DFT results

With r²SCAN+U, we obtain for CoSrF$_5$ (C2/c) a magnetic moment of 0.00 μB per formula unit. Calculations on InTi$_3$ (Fm-3m) with r²SCAN-L yield a net magnetic moment of 2.23 μB per formula unit.